Simulation summary

| formula | symmetry | theory | logarithmic volume derivative of the magnetic moment | B [GPa] |
|---|---|---|---|---|
| La3Fe2C6 | #11 | r²SCAN | 1.34 | 84.2 |
| Sc6GaTe2 | P-62m | r²SCAN | 2.26 | 73.2 |
| LiYbS2 | R-3m | r²SCAN | -0.02 | 49.7 |
| Cu3GeF8 | #21 | r²SCAN | -0.02 | 41.0 |
| GdNi5 | #191 | r²SCAN | 0.41 | 162 |
| Rh2HfGa | #225 | r²SCAN | 7.41 | 202 |
| Sr2TaO4 | #139 | r²SCAN | 0.93 | 145 |
| Y3Co2Sn4 | #12 | r²SCAN | 1.13 | 75.9 |
| Cu3(SeO3)2F2 | #12 | r2SCAN+rVV10 | 0.01 | 50.5 |
| MnCu5Al6 | #71 | r²SCAN | 1.98 | 129 |
| Ba5Ag | #12 | r²SCAN | 0.29 | 10.6 |
| CaLa2Zn2 | #127 | r²SCAN | 0.10 | 36.6 |
| TiCu2 | #63 | r²SCAN | 1.10 | 150 |
| La5ZnGa2 | #140 | r²SCAN | 0.46 | 37.2 |
| C16 Zr2Fe | - | r²SCAN | 2.16 | 101 |
| MnRhTe4 | P2/m | r2SCAN+rVV10 | 0.67 | 41.7 |